Computed values

r2SCAN run on RuFeSb4 (P2/m) (remark: With all its spins parallel, the crystal lies 41 meV per spin above this order in r2SCAN, which is far less than in the model. So its spins don't follow the model, and none of these values can be relied on) finished: Néel temperature = 283 K, mean-field ordering temperature = 488 K, Weiss constant θ = -571 K, width of the magnon spectrum = 237 meV
r2SCAN+U run on MnS2O4As2F12 (Fdd2) finished: Néel temperature = 3.0 K, mean-field ordering temperature = 4.7 K, Weiss constant θ = -4.7 K, width of the magnon spectrum = 0.48 meV, maximum magnon velocity v_max = 0.33 km/s, minimum spin-wave velocity = 0.17 km/s